Within DFT (r2SCAN), a nearest-neighbor Ga_{Al}–Ti_{Al} pair in α-alumina is found to have a binding energy ((Ga_{Al}-Ti_{Al})[+] from Ga_{Al}[0] + Ti_{Al}[+], positive means attraction) of 0.05 eV, a binding energy ((Ga_{Al}-Ti_{Al})[0] from Ga_{Al}[0] + Ti_{Al}[0], positive means attraction) of 0.03 eV and a binding energy ((Ga_{Al}-Ti_{Al})[-] from Ga_{Al}[0] + Ti_{Al}[-], positive means attraction) of 0.03 eV.
A nearest-neighbor F_{S}–Re_{Mo} pair in molybdenite (molybdenum disulfide) [P6_3/mmc] was studied in DFT (r2SCAN) (remark: the donor level of Re_Mo is probably too deep), where its binding energy ((F_{S}-Re_{Mo})[+] from F_{S}[0] + Re_{Mo}[+], positive means attraction) equals 0.09 eV, its binding energy ((F_{S}-Re_{Mo})[0] from F_{S}[0] + Re_{Mo}[0], positive means attraction) equals 0.74 eV and its binding energy ((F_{S}-Re_{Mo})[-] from F_{S}[-] + Re_{Mo}[0], positive means attraction) equals 0.66 eV.